{"formula": "MnAg₂", "sg": "P4/nmm, no. 129", "xc": "r2SCAN+DMFT at 600 K with a fixed double counting, paramagnetic, with an assumed rate for phonons", "resistivity at 600 K by DMFT [μΩ cm]": 70, "Seebeck coefficient at 600 K by DMFT [μV/K]": 11}